* zinc-blende ZnSe, hydrogen interstitial migration, charge state +1: r2SCAN meta-GGA ΔE_m for 3D migration 0.54 eV
* BN, Mg migration by the interstitial mechanism, zinc-blende, charge +2: RPA+ on r2SCAN's orbitals (remark: this method missed its lab check) ΔE_m for three-dimensional migration 1.58 eV
* ZrO2, W migration by the interstitial mechanism, monoclinic, charge +2: r2SCAN meta-GGA (remark: this method missed its lab check) E_m along [1 0 1] 3.08 eV
* CoRu [Pmma], Co migration by the vacancy mechanism, path: the easiest: r2SCAN on a learned potential's paths diffusion barrier 1.78 eV